Calculated properties

monoclinic Pb2(NO3)F3 (space group No. 8), wavelength: 1064 by at 1064 nm, r2SCAN carried to HSE06's gap by Miller's rule -> phase-matched effective d at 1064 nm in the best direction 2.00 pm/V, phase-matched d²/n³ at 1064 nm 0.69 pm²/V², powder's d at 1064 nm 1.71 pm/V, largest d for like polarisations at 1064 nm 2.87 pm/V
rhombohedral rubidium bromate (space group No. 160), wavelength: 1064 by at 1064 nm, r2SCAN carried to HSE06's gap by Miller's rule -> phase-matched effective d at 1064 nm in the best direction 1.08 pm/V, phase-matched d²/n³ at 1064 nm 0.263 pm²/V², powder's d at 1064 nm 1.62 pm/V, largest d for like polarisations at 1064 nm 2.09 pm/V